Computed values

InAlCuSc (space group Pmmm, #47) | HSE06 | volume of the unit cell: 72.57 Å³ | number of formula units Z: 1 | volume per atom: 18.14 Å³